DFT results

EAM (force field) predicts that W$_{5}$Al [C2/m, #12] (remark: without LO-TO splitting) has a highest phonon wavenumber at q = 0 (without LO–TO splitting) of 320 cm-1.